Simulation summary

Task: estimate the PBEsol+DMFT result for V2IrC (R-3m).
Answer: electronic specific heat coefficient C_el/T 8.888 mJ/(mol K²)

Q: What does PBEsol+DMFT give for AlFeGe (I4mm, No. 107)?
A: The electronic specific heat coefficient C_el/T is 25.275 mJ/(mol K²).

Q: What does PBEsol+DMFT give for Hf₂N₂V (C2/m, No. 12)?
A: The electronic specific heat coefficient C_el/T is 5.815 mJ/(mol K²).

Task: estimate the PBEsol+DMFT result for YRu2P2 (Fmmm).
Answer: electronic specific heat coefficient C_el/T 4.720 mJ/(mol K²)